Computed values

Zn2SSe in P63mc by DFT-PBEsol -> wavenumber of the lowest-lying optical phonon at the Brillouin zone centre (negative if imaginary) 44.10 1/cm, orientation-averaged phonon thermal conductivity at room temperature 15.58 W/(m·K), κL (⊥ c, 300 K) 16.11 W/(m·K), lattice thermal conductivity κL along c at room temperature 14.53 W/(m·K), average lattice thermal conductivity of the isotopically pure crystal at room temperature 16.29 W/(m·K)
Pt2Te in Cmcm by r2SCAN+rVV10 -> E_exf per unit area 36.6 meV/Å², exfoliation energy per atom 95 meV per atom, monolayer DOS at EF 0.65 per eV per atom, work function W of the 2D sheet 3.89 eV, monolayer thickness between outermost atomic centers 5.58 angstrom
LaY7Sc2 in Immm by DFT (r2SCAN) (remark: metallic, and in good metals electrons carry most of the heat) -> bulk modulus divided by modulus of rigidity 1.53, longitudinal wave velocity 4.00 km s⁻¹, S-wave velocity VS 2.36 km s⁻¹, average acoustic velocity 2.62 km s⁻¹, Debye temperature (ΘD) 245 K, minimum phonon thermal conductivity 0.48 W/(m·K)
TaVMoGa4 in I-4m2 by hybrid DFT (HSE06) -> theoretical Eg 0.0 eV
ordered Mg0.25Zn0.75O in Cm, self-trapped hole by DFT (r2SCAN) (remark: no self-trapped carrier was found) -> energy gain of the trapped state over the delocalized state 0.00 eV
La2Pt6Al in P-3m1 by DFT (r2SCAN) -> Drude plasma frequency 3.73 eV, rms electron group velocity at EF 6.21 ×10⁵ m/s, figure of merit ρ0λ 22.9 ×10⁻¹⁶ Ω m², ωp,min 3.54 eV, ωp,max 4.08 eV, product of bulk resistivity and mean free path (ρ0λ) along the optimal axis 19.1 ×10⁻¹⁶ Ω m²
Sr2Pd4SnBi3 in P-4m2 by r2SCAN+rVV10 -> volume-normalized absorption cross section of a small nanosphere in water (400–700 nm) 29 μm²/μm³, volume-normalized absorption cross section of a small nanosphere in water (700–1350 nm) 6.1 μm²/μm³
BaLaCuSe3 in Pnma by r2SCAN+rVV10 -> mh* along c 0.69 m_0, mh* (∥ a) 1.5 m_0, mh* (∥ b) 1.7 m_0
Ca2RhLiN in P4/mmm, at the lattice parameters of Ca2RhAgN by hybrid DFT (HSE06) -> density of states within about 0.2 eV of the Fermi energy 0.401 states/eV per atom
La2AlTe in Cmcm by hybrid DFT (HSE06) -> theoretical Eg 0.0 eV
alpha-TiAu, Zr dopant on an Au site, on 1 of 16 sublattice sites by TM (remark: doubtful: it includes the strain energy of another functional's geometry) -> substitution energy 1.4 eV
Sc3O2S2 in R-3m, spin-orbit: if heavy by isotropic Eliashberg theory in r2SCAN -> superconducting critical temperature Tc (isotropic Migdal–Eliashberg, r2SCAN, with any spin–orbit coupling correction) 20.8 K
Ba4InSi in P-1 by DFT (r2SCAN) -> magnetic moment per atom 0.0 μ_B/atom
TiAlGe in P4/nmm by DFT (r2SCAN) -> absolute value of eQV_zz/h at the aluminum nucleus 11.2 MHz, max. NQR freq. (Al) 3.37 MHz, electric field gradient Vzz at Ge -6.26 ×10²¹ V/m², germanium electric field gradient (EFG) asymmetry parameter 0.00, absolute value of eQV_zz/h at the germanium nucleus 29.7 MHz, max. NQR freq. (Ge) 4.94 MHz
CsUBS4 in P21/m by DFT (r2SCAN) -> magnetic moment per atom 0.3 μ_B/atom
MgNiF5 in C2/c by r2SCAN+U and HSE06 -> highest LO frequency of the IR-active modes 763 1/cm
La2SnO5 in Pbam by DFT (r2SCAN) -> number of electrons in occupied 5d states per La atom 1.1, centroid of the occupied La 5d PDOS (E_VBM = 0) -2.41 eV, number of electrons in occupied 4f states per La atom 0.2, centroid of the occupied La 4f PDOS (E_VBM = 0) -1.65 eV, number of electrons in occupied 5s states per Sn atom 0.7, centroid of the occupied Sn 5s PDOS (E_VBM = 0) -6.16 eV
TmBi2O4Cl in P4/mmm by r2SCAN + SOC -> undoped conductivity σ divided by scattering time τ at 900 K 0.00013 ×10¹⁸ per Ω m s
ZnAlAsS in R3m, As 3d core level, reference: arsenic, in space group 166 by DFT (r2SCAN) -> core-level-to-VBM binding energy difference 39.79 eV, chemical shift of the core level -1.91 eV, initial-state contribution to the core-level shift -2.61 eV, screening contribution to ΔEB 0.70 eV
Zr2Ru5ZnSi2 in P4/mbm by DFT (r2SCAN) -> average Bader charge of Zr 1.72 e, average Bader charge of Ru -1.00 e, average Bader charge of Zn 0.21 e, average Bader charge of Si 0.68 e
TiSn3NbS10 in P3m1, neutral vacancy on the Sn sublattice (site 1 of 3), supercell size: 45 atoms, reference: pure elements by rVV10 -> formation energy E_f 5.4 eV
BaSnS2 in P21/c by DFT (r2SCAN) -> formation energy from the elements -1.5 eV per atom
Hf6FeP2 in P-62m by DFT (r2SCAN) -> Drude plasma frequency 2.82 eV, rms electron group velocity at EF 2.98 ×10⁵ m/s, figure of merit ρ0λ 19.4 ×10⁻¹⁶ Ω m², ωp,min 1.64 eV, ωp,max 4.31 eV, product of bulk resistivity and mean free path (ρ0λ) along the optimal axis 8.75 ×10⁻¹⁶ Ω m²
Nb2GaC(0001) [P63/mmc]/InSb(111)A [F-43m] junction by r2SCAN+rVV10 (remark: this method failed a lab check: work of separation) -> work of separation 3.10 J/m²